Calculated properties

We ran DFT-r2SCAN on PtLi2Cl6 (space group Pnnm, orthorhombic) and found that its volume is 22 Å³/atom.
We ran r2SCAN+U on BiMnAuO5 (space group Pbam) and found that its shear modulus is 47 GPa and its Young's modulus is 122 GPa.
We ran r2SCAN+rVV10 on F-43m BP(100) on Fm-3m AgCl(100), fit 2 and found that its shortest distance across is 1.75 Å.
When Cs3Br2F (space group Cmcm) is calculated with r2SCAN+rVV10, the volume is 39 Å³/atom.
We ran DFT-HSE06 on N on O's site in Ba2ZnO3 (space group C2/c) (site 4e at 0 0.41 0.25) and found that its transition level above valence band (+1/0) is 0.71 eV, its transition level below conduction band (+1/0) is 3.70 eV, its transition level above valence band (0/-1) is 1.99 eV and its transition level below conduction band (0/-1) is 2.42 eV.
We ran DFT-r2SCAN on Ga12Y4Ge (space group Im-3m, cubic) and found that its absorption of a small sphere in water (400 to 700 nm) is 11 μm²/μm³ and its absorption of a small sphere in water (700 to 1350 nm) is 2.6 μm²/μm³.
We ran DFT-r2SCAN on wurtzite ZnSe (space group P63mc) (remark: signs depend on the cell's orientation) and found that its electrons' part of the Pockels coefficient (r33) is -2.44 pm/V, its electrons' part of the Pockels coefficient (r13) is 1.01 pm/V and its electrons' part of the Pockels coefficient (r51) is 0.99 pm/V.
We ran DFT-r2SCAN on La3Cu6Ga5 (space group Immm) and found that its absorption of a small sphere in water (400 to 700 nm) is 17 μm²/μm³ and its absorption of a small sphere in water (700 to 1350 nm) is 5.6 μm²/μm³.
When KCuTeBr6 (space group C2) is calculated with r2SCAN+rVV10, the volume is 33 Å³/atom.
We ran DFT-r2SCAN on RuSrGe3 (space group I4mm, tetragonal) and found that its width of hyperbolic range is 0.00 eV and its mean interband ε2 from 800 to 2500 nm is 38.
When GaKCl4 (space group Pnma, orthorhombic) is calculated with r2SCAN+rVV10, the energy above hull is 9 meV/atom, the cohesive energy is 3.31 eV/atom and the density is 2.45 g/cm³.
When RuV2Zr2 (space group I4/mmm, tetragonal) is calculated with DFT-r2SCAN, the field gradient Vzz (Zr) is -2.81 ×10²¹ V/m², the field gradient's asymmetry (Zr) is 0.46, the quadrupole coupling size (Zr) is 12.0 MHz, the highest NQR line (Zr) is 3.46 MHz, the field gradient Vzz (V) is 2.60 ×10²¹ V/m² and the field gradient's asymmetry (V) is 0.14.